Ce2LaPb3Pd2Rh [Amm2, orthorhombic]
functional: r²SCAN
states at the Fermi level per eV per atom of its element (La 5d): 0.39
states at the Fermi level per eV per atom of its element (La 4f): 0.056
states at the Fermi level per eV per atom of its element (Ce 5d): 0.40
states at the Fermi level per eV per atom of its element (Ce 4f): 0.98
states at the Fermi level per eV per atom of its element (Rh 4d): 0.20
states at the Fermi level per eV per atom of its element (Pd 4d): 0.072

FH6NaO6Te [R3, rhombohedral]
functional: r2SCAN+rVV10
highest phonon frequency: 3369 cm-1
highest longitudinal phonon frequency at gamma: 3366 cm-1
mean phonon frequency: 875 cm-1
Debye temperature of the mean phonon frequency: 1679 K
widest phonon gap: 1344 cm-1
zero point energy: 162.8 meV/atom

rutile O2W [P4_2/mnm, tetragonal]
functional: r²SCAN
bulk modulus: 316 GPa

Au3CsSe2 [P-3m1, trigonal]
functional: GGA-PBEsol
lowest optical phonon at the zone centre (negative if imaginary): 36.72 cm⁻¹

B6Pu [Pm-3m, cubic]
functional: r²SCAN
rms displacement along one axis at 0 K (Pu): 0.032 Å
rms displacement along one axis at 0 K (B): 0.053 Å

Co6MnTi [P4/mmm, tetragonal]
functional: v2-sregTM
net moment: 0.8 μB/atom

AlCrMnNb [F-43m, cubic]
functional: r²SCAN
plasma frequency: 0.44 eV
rms Fermi velocity: 2.80 ×10⁵ m/s
resistivity times mean free path: 804 ×10⁻¹⁶ Ω m²
spin polarisation of current: -100 %

CaMgO6Ru2 [P312, trigonal]
functional: HSE
remark: not the ground state; doubtful
volume: 12 Å³/atom